DFT results

When SrV2O6 (C222) is calculated with DFT (r2SCAN), the electron density-of-states effective mass is 4.2 m_e, the effective density of states in the conduction band at 300 K is 2.2e+20 cm⁻³, the energy separation to the next conduction band is 0.05 eV, the effective hole mass is 7.0 m_e, the valence band DOS mass is 5.5 m_e and the effective density of states in the valence band at 300 K is 3.3e+20 cm⁻³.

When C4H20B20Te4 (P-1) is calculated with r2SCAN+rVV10, the electron density-of-states effective mass is 2.5 m_e, the effective density of states in the conduction band at 300 K is 9.7e+19 cm⁻³, the energy separation to the next conduction band is 0.17 eV, the effective hole mass is 4.0 m_e, the valence band DOS mass is 4.2 m_e and the effective density of states in the valence band at 300 K is 2.2e+20 cm⁻³.

When Cs2ThCl6 (P-3m1) is calculated with r2SCAN+rVV10, the electron density-of-states effective mass is 19 m_e, the effective density of states in the conduction band at 300 K is 2e+21 cm⁻³, the energy separation to the next conduction band is 0.13 eV, the effective hole mass is 3.8 m_e, the valence band DOS mass is 8.7 m_e and the effective density of states in the valence band at 300 K is 6.4e+20 cm⁻³.

We ran DFT (r2SCAN) on Ba2Ru3O8 (C2/m) and found that its electron density-of-states effective mass is 8.9 m_e, its effective density of states in the conduction band at 300 K is 6.6e+20 cm⁻³, its ΔE to next CB (same spin) is 0.08 eV, its effective hole mass is 8.6 m_e, its valence band DOS mass is 12 m_e and its effective density of states in the valence band at 300 K is 1e+21 cm⁻³.

We ran r2SCAN+rVV10 on C5H4N4O (P21/c) and found that its electron density-of-states effective mass is 5.0 m_e, its effective density of states in the conduction band at 300 K is 2.8e+20 cm⁻³, its energy separation to the next conduction band is 0.00 eV, its effective hole mass is 7.8 m_e, its valence band DOS mass is 8.4 m_e and its effective density of states in the valence band at 300 K is 6.1e+20 cm⁻³.

We ran r2SCAN+U on K2VCl4F2 (C2/m) and found that its electron density-of-states effective mass is 12 m_e, its effective density of states in the conduction band at 300 K is 1e+21 cm⁻³, its ΔE to next CB (same spin) is 0.01 eV, its effective hole mass is 11 m_e, its valence band DOS mass is 14 m_e and its effective density of states in the valence band at 300 K is 1.3e+21 cm⁻³.

We ran DFT (r2SCAN) on Sr3Ga3SbSi2O14 (P321) and found that its electron density-of-states effective mass is 0.44 m_e, its effective density of states in the conduction band at 300 K is 7.4e+18 cm⁻³, its energy separation to the next conduction band is 2.48 eV, its effective hole mass is 8.0 m_e, its valence band DOS mass is 13 m_e and its effective density of states in the valence band at 300 K is 1.2e+21 cm⁻³.

When KCaCrO4 (P21/m) is calculated with r2SCAN+U, the electron density-of-states effective mass is 3.0 m_e, the effective density of states in the conduction band at 300 K is 1.3e+20 cm⁻³, the ΔE to next CB (same spin) is 0.17 eV, the E_CBM(opposite spin) − E_CBM is 0.81 eV, the effective hole mass is 11 m_e and the valence band DOS mass is 8.1 m_e.